First-principles data

GFN1-xTB (tight binding) gives CGe3PbSi3 (Pmm2, orthorhombic) (biaxially strained by +2.4% in the (100) plane) a volume of 22.1 Å³/atom.
BEEF-vdW predicts that AsN3Nb2Ta2 (Pmm2, orthorhombic) (biaxially strained by -0.8% in the (001) plane) has a volume of 12.5 Å³/atom.
PBEsol predicts that Hf5InSc3 (Fmm2, orthorhombic) has a volume of 21.8 Å³/atom.
r2SCAN+SOC gives AuCuLa2 (Fm-3m, cubic) a volume of 25.6 Å³/atom.
PBEsol predicts that GeO4Ti (Cmmm, orthorhombic) (1/1 superlattice) has a volume of 10.0 Å³/atom.
r2SCAN+U gives Cu2F9Ni (C2, monoclinic) a volume of 13.0 Å³/atom.
r2SCAN predicts that In2MnSc6 (P-62m, hexagonal) has a volume of 22.9 Å³/atom.
r2SCAN predicts that Ga2Pt2ScZn (P-3m1, trigonal) has a volume of 16.1 Å³/atom.